{"formula": "Cu₂MgSiSeS₃", "sg": "Cm", "case": "Al-for-Mg substitution (Al_Mg)", "xc": "DD-RSH-CAM", "ε(+/0) − E_v [eV]": 2.68, "E_c − ε(+/0) [eV]": 0.69, "ε(0/-) − E_v [eV]": 3.04, "E_c − ε(0/-) [eV]": 0.33}
{"formula": "MgCdGe₂As₄", "sg": "I4̄", "case": "Sb-for-Ge substitution (Sb_Ge), 2d position, fractional coordinates 0, 0.5, 0.75", "xc": "HSE06", "ε(+/0) − E_v [eV]": 1.11, "E_c − ε(+/0) [eV]": 0.00}
{"formula": "Hf–O glass (33.3 at.% Hf and 66.7 at.% O)", "case": "Ag-for-Hf substitution (Ag_Hf), site-to-site average", "xc": "HSE06", "remark": "this method failed its lab check; a learned potential made the glass", "ε(0/-) − E_v [eV]": 1.27, "E_c − ε(0/-) [eV]": 4.35, "ε(-/2-) − E_v [eV]": 1.76, "E_c − ε(-/2-) [eV]": 3.85, "ε(2-/3-) − E_v [eV]": 2.38, "E_c − ε(2-/3-) [eV]": 3.24}
{"formula": "MgTe₂O₅", "sg": "Pbcn", "case": "interstitial O (Oᵢ)", "xc": "HSE06", "remark": "further charges may be stable", "ε(0/-) − E_v [eV]": 1.28, "E_c − ε(0/-) [eV]": 2.09, "ε(-/2-) − E_v [eV]": 1.36, "E_c − ε(-/2-) [eV]": 2.01}